DFT results

Mg6Pd (Cmcm), interstitial H by DFT (r2SCAN) (remark: in a cell of 14 atoms) -> binding energy of one added H atom 0.03 eV, volume that one added H atom takes up 2.4 Å³
orthorhombic MgHg$_{2}$Se$_{3}$ (Imm2, no. 44), H$_\text{i}$ defect by r2SCAN+rVV10 (remark: may include the filling of a band) -> binding energy of one added H atom -1.12 eV
tetragonal Fe$_{5}$SiB$_{2}$ (I4/mcm, no. 140), H$_\text{i}$ defect by DFT (r2SCAN) -> binding energy of one added H atom -0.34 eV, volume that one added H atom takes up 2.3 Å³
trigonal ZnHfN$_{2}$ (P3m1, no. 156), H$_\text{i}$ defect by DFT (r2SCAN) (remark: may include the filling of a band) -> binding energy of one added H atom -1.72 eV